DFT results

DFT (r2SCAN) gives Cu6ZnAl5 (Immm) an energy above the convex hull of 43 meV atom⁻¹, a cohesive energy (E_coh) of 3.75 eV atom⁻¹, a density of states at the Fermi level of 0.21 per eV per atom, a band-structure Sommerfeld coefficient γ_band of 5.9 mJ/(mol K²) and a calculated density of 6.28 g cm⁻³.
DFT (r2SCAN) predicts that Ba3GaSn3 (C2/m) has an energy above the convex hull of 46 meV atom⁻¹, a cohesive energy (E_coh) of 3.40 eV atom⁻¹, a density of states at the Fermi level of 0.31 per eV per atom, a band-structure Sommerfeld coefficient γ_band of 5.18 mJ/(mol K²), a calculated density of 5.57 g cm⁻³ and a ΔE_f with SOC of -0.728 eV atom⁻¹.